First-principles data

Compound	Symmetry	System	Functional	Pair binding energy (energy cost of separating the pair) for (Mn_Ga-O_N) (q = +2) formed from Mn_Ga (q = +1) + O_N (q = +1) [eV]	Pair binding energy (energy cost of separating the pair) for (Mn_Ga-O_N) (q = +1) formed from Mn_Ga (q = 0) + O_N (q = +1) [eV]	Pair binding energy (energy cost of separating the pair) for (Mn_Ga-O_N) (q = 0) formed from Mn_Ga (q = -1) + O_N (q = +1) [eV]
wurtzite GaN	P6_3mc, no. 186	Mn–O complex (Mn_Ga–O_N)	HSE06	-0.22	0.37	0.91